First-principles data

HSE06 hybrid DFT run on ordered Cs0.5K0.5PdSe2 [No. 20] finished: theoretical band gap = 1.7 eV